Compound  Symmetry  Method  Theoretical electronic band gap [eV]
Ga2Te2S  Imm2  HSE06 hybrid DFT  2.24